Calculated properties

formula  space group  functional  result
Na₅Ca₄(AsO₄)₄F  I-4  PBEsol, quasi-harmonic to first order, at constant pressure, with the electrons' part, if any  C_p at 300 K (PBEsol) 612 J/(mol K)
PdGa₅ crystal  -  DFT-r2SCAN  relative volume of formation -7.45 %; formation energy -128.4 kJ/mol; energy relative to the lowest-energy decomposition products 7.2 kJ/mol; modulus of elasticity in tension 114 GPa; incompressibility 86 GPa; polycrystalline shear modulus 44 GPa
Y3AuN  Pm-3m  DFT-r2SCAN  energy above the ground-state hull 105 meV atom⁻¹; cohesive energy 5.22 eV/atom; total density of states (TDOS) at E_F 0.85 per eV per atom; γ_bare 10.05 mJ/(mol K²); volumetric mass density 7.44 g/cm^3; ΔE_f with SOC -1.124 eV/atom
ScZr₂Ag  Cm  DFT-r2SCAN  energy above the ground-state hull 109 meV atom⁻¹; cohesive energy 4.59 eV/atom; total density of states (TDOS) at E_F 0.80 per eV per atom; γ_bare 7.52 mJ/(mol K²); volumetric mass density 6.42 g/cm^3
Ba₂MgZrSe₅  Cmc2₁  r2SCAN+rVV10  constant-volume heat capacity (Cv, 50 K) 93.6 J/(mol K); constant-volume heat capacity (Cv, 100 K) 164.7 J/(mol K); constant-volume heat capacity (Cv, 200 K) 204.3 J/(mol K); constant-volume heat capacity (Cv, 298 K) 215.1 J/(mol K); constant-volume heat capacity (Cv, 600 K) 222.3 J/(mol K); constant-volume heat capacity (Cv, 1000 K) 223.2 J/(mol K)
Y8GeTe3S3  R-3m  r2SCAN+rVV10  energy above the ground-state hull 54 meV atom⁻¹; cohesive energy 5.41 eV/atom; total density of states (TDOS) at E_F 0.40 per eV per atom; γ_bare 14.2 mJ/(mol K²); volumetric mass density 5.35 g/cm^3; ΔE_f with SOC -1.703 eV/atom
SrLaNiRuO₆  Pc  r2SCAN+U  constant-volume heat capacity (Cv, 50 K) 34 J/(mol K); constant-volume heat capacity (Cv, 100 K) 90 J/(mol K); constant-volume heat capacity (Cv, 200 K) 165 J/(mol K); constant-volume heat capacity (Cv, 298 K) 201 J/(mol K); constant-volume heat capacity (Cv, 600 K) 235 J/(mol K); constant-volume heat capacity (Cv, 1000 K) 244 J/(mol K)
LiY₄Se₅  I4/m  DFT-r2SCAN  energy above the ground-state hull 1 meV atom⁻¹; cohesive energy 5.08 eV/atom; total density of states (TDOS) at E_F 0.32 per eV per atom; γ_bare 7.4 mJ/(mol K²); volumetric mass density 5.37 g/cm^3